Computed values

Calculations on Pt3Rh (space group #221) (pressurized to 2 GPa) with WC (remark: doubtful) yield an average v_F of 3.159 10⁵ m/s.

Calculations on the (112) Rh2Si surface (space group #62) with r²SCAN yield a surface energy of 2.07 J m-2.

With r2SCAN+rVV10, we obtain for NaTlCaBr6 (space group #163) an electric field gradient (EFG) V_zz at sodium nuclei of -0.022 ×10²¹ V/m², a Na quadrupolar asymmetry parameter η_Q of 0.00, a Na NQCC (absolute value) of 0.055 MHz, a position of the highest-frequency peak in the sodium NQR spectrum of 0.027 MHz, an electric field gradient (EFG) V_zz at thallium nuclei of -0.188 ×10²¹ V/m² and a Tl quadrupolar asymmetry parameter η_Q of 0.00.

With HSE06+D3, we obtain for CAl4Cl6O (space group R3m) an average electron effective mass of 1.15 m_e.